| Compound | Symmetry | Case | Functional | Remark | Result |
|---|---|---|---|---|---|
| SrY2S4 | Pnma | interstitial H, in the growth that favours it most | r2SCAN with HSE06 band edges | - | formation energy with Fermi level at valence band top (charge +1) -0.02 eV; formation energy with Fermi level at valence band top (charge -1) 3.72 eV |
| Hf₂CuLaN₄ | Cmcm, no. 63 | lanthanum vacancy defect, in equilibrium with the phases into which the crystal would decompose | r2SCAN with HSE06 band edges | - | formation energy with Fermi level at valence band top (charge +1) 3.76 eV; formation energy with Fermi level at valence band top (charge -2) 4.32 eV; formation energy with Fermi level at valence band top (charge -3) 4.99 eV |
| LaPdSbO6 | P312 | Zr on La's site, in equilibrium with the phases into which the crystal would decompose | r2SCAN with HSE06 band edges | further charges may be stable | formation energy with Fermi level at valence band top (charge 0) 2.36 eV |
| Lu2Ge2O7 | P-1 | Lu vacancy, site 2i at 0.23 0.45 0.24, in the growth that favours it most | r2SCAN with HSE06 band edges | further charges may be stable | formation energy with Fermi level at valence band top (charge +3) 3.25 eV; formation energy with Fermi level at valence band top (charge +2) 3.49 eV; formation energy with Fermi level at valence band top (charge +1) 4.20 eV; formation energy with Fermi level at valence band top (charge 0) 5.34 eV; formation energy with Fermi level at valence band top (charge -1) 6.68 eV; formation energy with Fermi level at valence band top (charge -2) 8.01 eV |
| ZnTbCsSe₃ | Cmcm, no. 63 | cesium vacancy defect, in the growth that favours it most | r2SCAN+rVV10 with HSE06 band edges | further charges may be stable | formation energy with Fermi level at valence band top (charge 0) 1.52 eV; formation energy with Fermi level at valence band top (charge -1) 1.79 eV |
| enargite Cu₃AsS₄ | - | manganese-on-copper substitution, site 4b at 0.25 0.33 0.5, in the growth that favours it most | r2SCAN with HSE06 band edges | further charges may be stable | formation energy with Fermi level at valence band top (charge 0) 2.80 eV |
| Hf₃Lu₄O₁₂ | P-1, no. 2 | zirconium-on-lutetium substitution, site 2i at 0.39 0.7 0.87, in the growth that favours it most | r2SCAN with HSE06 band edges | further charges may be stable | formation energy with Fermi level at valence band top (charge +1) -4.39 eV; formation energy with Fermi level at valence band top (charge 0) 0.90 eV; formation energy with Fermi level at valence band top (charge -1) 6.09 eV; formation energy with Fermi level at valence band top (charge -2) 11.64 eV; formation energy with Fermi level at valence band top (charge -3) 17.18 eV |
| RuFeTiSi | F-43m, no. 216 | carbon-on-silicon substitution, in the growth that favours it most | r2SCAN with HSE06 band edges | - | formation energy with Fermi level at valence band top (charge 0) 5.19 eV |
| In₄Bi₃S₁₀ | P-1, no. 2 | arsenic-on-sulfur substitution, site 2i at 0.37 0.52 0.9, in the growth that favours it most | r2SCAN with HSE06 band edges | - | formation energy with Fermi level at valence band top (charge +3) -0.87 eV; formation energy with Fermi level at valence band top (charge +2) 0.25 eV; formation energy with Fermi level at valence band top (charge +1) 0.56 eV; formation energy with Fermi level at valence band top (charge -1) 1.17 eV |
| petedunnite (ZnCaSi₂O₆) | C2/c, no. 15 | phosphorus-on-silicon substitution, in the growth that favours it most | r2SCAN with HSE06 band edges | - | formation energy with Fermi level at valence band top (charge +1) -2.46 eV; formation energy with Fermi level at valence band top (charge -1) 6.83 eV |
| ZrSi₂O₆ | C2/c, no. 15 | phosphorus-on-silicon substitution, in the growth that favours it most | r2SCAN with HSE06 band edges | further charges may be stable | formation energy with Fermi level at valence band top (charge +1) -3.70 eV; formation energy with Fermi level at valence band top (charge 0) 1.33 eV; formation energy with Fermi level at valence band top (charge -1) 7.74 eV |
| SnHfS₃ | Pnma, no. 62 | nitrogen-on-sulfur substitution, site 4c at 0.01 0.25 0.89, in the growth that favours it most | r2SCAN+rVV10 with HSE06 band edges | - | formation energy with Fermi level at valence band top (charge 0) 1.53 eV; formation energy with Fermi level at valence band top (charge -1) 1.55 eV |
| Ca2Ge | Pnma | interstitial H, in the growth that favours it most | r2SCAN with HSE06 band edges | - | formation energy with Fermi level at valence band top (charge +1) 0.78 eV; formation energy with Fermi level at valence band top (charge -1) 1.01 eV |
| pyrite-type CdS₂ | - | sulfur vacancy defect, in the growth that favours it most | r2SCAN with HSE06 band edges | - | formation energy with Fermi level at valence band top (charge 0) 0.84 eV; formation energy with Fermi level at valence band top (charge -1) 3.08 eV; formation energy with Fermi level at valence band top (charge -2) 4.35 eV; formation energy with Fermi level at valence band top (charge -3) 5.75 eV |
| Cu2CdGeSe2S2 | Fmm2 | Cu vacancy, in the growth that favours it most | r2SCAN with HSE06 band edges | - | formation energy with Fermi level at valence band top (charge 0) 0.86 eV; formation energy with Fermi level at valence band top (charge -1) 0.91 eV |
| Ba₃As₂P₄O₁₆ | C2/c, no. 15 | selenium-on-arsenic substitution, in the growth that favours it most | r2SCAN with HSE06 band edges | further charges may be stable | formation energy with Fermi level at valence band top (charge +1) -1.05 eV; formation energy with Fermi level at valence band top (charge 0) 1.61 eV; formation energy with Fermi level at valence band top (charge -1) 4.23 eV |
| SrNH | Pnma, no. 62 | nitrogen vacancy defect, in the growth that favours it most | r2SCAN with HSE06 band edges | further charges may be stable | formation energy with Fermi level at valence band top (charge +1) -1.89 eV |
| beta-V₂O₅ | - | hydrogen at an interstitial site, in equilibrium with the phases into which the crystal would decompose | r2SCAN+rVV10 with HSE06 band edges | further charges may be stable | formation energy with Fermi level at valence band top (charge +1) -2.06 eV |
| Ba2GaGeN | P21/m | Ba vacancy, site 2e at 0.19 0.25 0.38, in the growth that favours it most | r2SCAN+rVV10 with HSE06 band edges | - | formation energy with Fermi level at valence band top (charge +2) 3.45 eV; formation energy with Fermi level at valence band top (charge 0) 3.08 eV; formation energy with Fermi level at valence band top (charge -1) 3.08 eV; formation energy with Fermi level at valence band top (charge -2) 3.10 eV |
| W₂Ba₃O₉ | R-3c, no. 167 | carbon-on-oxygen substitution, site 36f at -0.0 0.16 0.09, in the growth that favours it most | r2SCAN with HSE06 band edges | further charges may be stable | formation energy with Fermi level at valence band top (charge 0) 4.78 eV; formation energy with Fermi level at valence band top (charge -1) 7.71 eV; formation energy with Fermi level at valence band top (charge -2) 10.74 eV |
| InBiSe₃ | R3m, no. 160 | bismuth self-interstitial, in the growth that favours it most | r2SCAN+rVV10 with HSE06 band edges | further charges may be stable | formation energy with Fermi level at valence band top (charge +3) -0.76 eV; formation energy with Fermi level at valence band top (charge -1) 3.71 eV |
| CdCsP₃O₉ | Pnma, no. 62 | cadmium vacancy defect, in the growth that favours it most | r2SCAN with HSE06 band edges | further charges may be stable | formation energy with Fermi level at valence band top (charge -1) 5.10 eV; formation energy with Fermi level at valence band top (charge -2) 7.89 eV |
| MgTi₂O₁₀P₂ | P2₁/c, no. 14 | hydrogen at an interstitial site, in the growth that favours it most | r2SCAN with HSE06 band edges | further charges may be stable | formation energy with Fermi level at valence band top (charge +1) -2.92 eV; formation energy with Fermi level at valence band top (charge -1) 6.71 eV |
| CdCN2 | R-3m | interstitial Cd, in equilibrium with the phases into which the crystal would decompose | r2SCAN with HSE06 band edges | further charges may be stable | formation energy with Fermi level at valence band top (charge +1) 2.29 eV; formation energy with Fermi level at valence band top (charge 0) 3.12 eV |